LaGaN [#166] by r2SCAN -> number of electrons in occupied 5d states per La atom 1.6, occupied La 5d band center relative to the Fermi level -3.52 eV, number of electrons in occupied 4f states per La atom 0.2, occupied La 4f band center relative to the Fermi level -2.75 eV, number of electrons in occupied 4s states per Ga atom 0.9, occupied Ga 4s band center relative to the Fermi level -7.18 eV
Ni₂Sc₃B₂N₃ [#139] by r2SCAN -> number of electrons in occupied 3d states per Ni atom 8.7, occupied Ni 3d band center relative to the Fermi level -2.76 eV, number of electrons in occupied 3d states per Sc atom 1.5, occupied Sc 3d band center relative to the Fermi level -3.80 eV, number of electrons in occupied 2p states per B atom 2.3, occupied B 2p band center relative to the Fermi level -5.07 eV
LaBO₃ [#2] by r2SCAN -> number of electrons in occupied 5d states per La atom 1.1, centre of gravity of the occupied La 5d states with respect to the top of the valence band -2.75 eV, number of electrons in occupied 4f states per La atom 0.2, centre of gravity of the occupied La 4f states with respect to the top of the valence band -1.69 eV, number of electrons in occupied 2p states per B atom 1.0, centre of gravity of the occupied B 2p states with respect to the top of the valence band -3.90 eV
CaMg₄In₅ [#123] by r2SCAN -> number of electrons in occupied 5s states per In atom 1.5, occupied In 5s band center relative to the Fermi level -5.35 eV, number of electrons in occupied 5p states per In atom 2.7, occupied In 5p band center relative to the Fermi level -2.72 eV
BaCaPdSi3 [Fmmm] by r2SCAN -> number of electrons in occupied 5p states per Ba atom 6.0, occupied Ba 5p band center relative to the Fermi level -13.10 eV, number of electrons in occupied 4d states per Pd atom 9.4, occupied Pd 4d band center relative to the Fermi level -3.24 eV, number of electrons in occupied 3p states per Si atom 3.3, occupied Si 3p band center relative to the Fermi level -2.61 eV
Ba3SrMg [C2/m] by r2SCAN -> number of electrons in occupied 5p states per Ba atom 6.0, occupied Ba 5p band center relative to the Fermi level -14.56 eV
Y₂ScPt₉ [#123] by r2SCAN -> number of electrons in occupied 4d states per Y atom 2.2, occupied Y 4d band center relative to the Fermi level -3.38 eV, number of electrons in occupied 3d states per Sc atom 1.8, occupied Sc 3d band center relative to the Fermi level -3.09 eV, number of electrons in occupied 5d states per Pt atom 9.0, occupied Pt 5d band center relative to the Fermi level -3.14 eV
Ba2Pt4CuSb3 [P-4m2] by r2SCAN -> number of electrons in occupied 5p states per Ba atom 6.0, occupied Ba 5p band center relative to the Fermi level -13.32 eV, number of electrons in occupied 5d states per Pt atom 9.2, occupied Pt 5d band center relative to the Fermi level -3.24 eV, number of electrons in occupied 3d states per Cu atom 9.8, occupied Cu 3d band center relative to the Fermi level -2.17 eV
K₄CdBr₆ [#167] by r2SCAN+rVV10 -> number of electrons in occupied 3p states per K atom 6.0, centre of gravity of the occupied K 3p states with respect to the top of the valence band -11.88 eV, number of electrons in occupied 4d states per Cd atom 10, centre of gravity of the occupied Cd 4d states with respect to the top of the valence band -6.88 eV, number of electrons in occupied 4p states per Br atom 5.7, centre of gravity of the occupied Br 4p states with respect to the top of the valence band -0.99 eV
Ba₂N [#164] by r2SCAN+rVV10 -> number of electrons in occupied 5p states per Ba atom 5.9, occupied Ba 5p band center relative to the Fermi level -13.91 eV, number of electrons in occupied 2p states per N atom 4.7, occupied N 2p band center relative to the Fermi level -2.08 eV
NiHfF₆ [#225] by r2SCAN+U -> number of electrons in occupied 3d states per Ni atom 8.1, centre of gravity of the occupied Ni 3d states with respect to the top of the valence band -1.28 eV, number of electrons in occupied 5d states per Hf atom 1.4, centre of gravity of the occupied Hf 5d states with respect to the top of the valence band -3.69 eV, number of electrons in occupied 2p states per F atom 5.6, centre of gravity of the occupied F 2p states with respect to the top of the valence band -2.81 eV
Ba₂In₂Bi₃ [#12] by r2SCAN+rVV10 -> number of electrons in occupied 5p states per Ba atom 6.0, occupied Ba 5p band center relative to the Fermi level -14.21 eV, number of electrons in occupied 5s states per In atom 1.4, occupied In 5s band center relative to the Fermi level -5.18 eV, number of electrons in occupied 5p states per In atom 1.8, number of electrons in occupied 6s states per Bi atom 1.7